monoclinic Ag3HfF7 in Cm, no. 8, oxygen at the fluorine position, site 4b at 0.36 0.19 0.86 / r²SCAN with HSE06 band edges / (+1/0) level relative to the valence band maximum: 1.09 eV / (+1/0) level's depth below the conduction band minimum: 2.40 eV / (0/-1) level relative to the valence band maximum: 1.79 eV / (0/-1) level's depth below the conduction band minimum: 1.70 eV
tetragonal MgCdSn2As4 in I-4, no. 82, cobalt at the tin position, site 2d at 0 0.5 0.75 / r²SCAN+rVV10 with HSE06 band edges / (+1/0) level relative to the valence band maximum: 0.11 eV / (+1/0) level's depth below the conduction band minimum: 0.73 eV / (0/-1) level relative to the valence band maximum: 0.41 eV / (0/-1) level's depth below the conduction band minimum: 0.43 eV / (-1/-2) level relative to the valence band maximum: 0.76 eV / (-1/-2) level's depth below the conduction band minimum: 0.08 eV
orthorhombic RhSbS3 in Pnma, no. 62, nitrogen at the sulfur position, site 4c at 0.3 0.25 0.21 / r²SCAN with HSE06 band edges / (0/-1) level relative to the valence band maximum: 0.30 eV / (0/-1) level's depth below the conduction band minimum: 0.94 eV
monoclinic AuGaS2 in Cc, no. 9, gallium self-interstitial / HSE06 / (+2/+1) level relative to the valence band maximum: 0.03 eV / (+2/+1) level's depth below the conduction band minimum: 2.11 eV / (+1/-1) level relative to the valence band maximum: 1.56 eV / (+1/-1) level's depth below the conduction band minimum: 0.59 eV